Calculated properties

## La2 Ni1 O6 Zr1 in R3̄
r2SCAN results
remark: not the ground state
unit-cell volume (hexagonal axes): 391.2 Å³
number of atoms in the cell: 30

## Fe3CuAl4 in P4/mmm
r2SCAN results
unit-cell volume: 205.1 Å³
number of formula units Z: 2

## Co1 Fe2 Mn1 Pt2 in P4/mmm
PBEsol results
unit-cell volume: 77.98 Å³
number of atoms in the cell: 6

## Co3 Pt1 Si4 in R3
GFN1-xTB (tight binding) results
unit-cell volume (hexagonal axes, Z = 3): 301.8 Å³
volume per atom: 12.58 Å³